Formula & Space group & Functional & Relative contribution of phonon coherences to the lattice thermal conductivity at 300 K (BTE, r2SCAN+U) [%] & Average frequency-normalised phonon broadening at 300 K from r2SCAN+U Boltzmann transport calculations [%] \\
\hline
O'3-sodium nickelate & C2/m, No. 12 & Boltzmann equation in r2SCAN+U & 1.00 & 1.60 \\